{"compound": "Y5SiSe5", "space_group": "C2/m", "method": "r²SCAN+rVV10", "C11 [GPa]": 126, "C12 [GPa]": 22.2, "C13 [GPa]": 38.3, "C22 [GPa]": 180, "C23 [GPa]": 22.4, "C33 [GPa]": 135}
{"compound": "Hf2Ti3Bi2", "space_group": "C2/m", "method": "r2SCAN", "C44 [GPa]": 69.9, "C55 [GPa]": 52.4, "C66 [GPa]": 80.8, "C15 [GPa]": 15.1, "C25 [GPa]": 10.7, "C35 [GPa]": -0.5}
{"compound": "Tb2CoGe2", "space_group": "C2/m", "method": "r2SCAN", "C46 [GPa]": 7.8}
{"compound": "Mg2Ge3O8", "space_group": "C2/m", "method": "r2SCAN", "C11 [GPa]": 250, "C12 [GPa]": 61.1, "C13 [GPa]": 104, "C22 [GPa]": 366, "C23 [GPa]": 114, "C33 [GPa]": 307}
{"compound": "Zn2In2Ga3", "space_group": "C2/m", "method": "r2SCAN", "C11 [GPa]": 63.7, "C12 [GPa]": 48.0, "C13 [GPa]": 56.1, "C22 [GPa]": 75.3, "C23 [GPa]": 38.4, "C33 [GPa]": 66.9}
{"compound": "V6PtSn", "space_group": "Pm-3", "method": "r2SCAN", "C11 [GPa]": 305, "C12 [GPa]": 78.3, "C44 [GPa]": 71.5}
{"compound": "BaCaAl4O8", "space_group": "Imm2", "method": "r2SCAN", "C11 [GPa]": 164, "C12 [GPa]": 48.0, "C13 [GPa]": 52.3, "C22 [GPa]": 205, "C23 [GPa]": 65.0, "C33 [GPa]": 165}
{"compound": "La8FeNi2", "space_group": "C2/m", "method": "r2SCAN", "C11 [GPa]": 41.3, "C12 [GPa]": 17.8, "C13 [GPa]": 17.5, "C22 [GPa]": 45.2, "C23 [GPa]": 10.2, "C33 [GPa]": 51.2}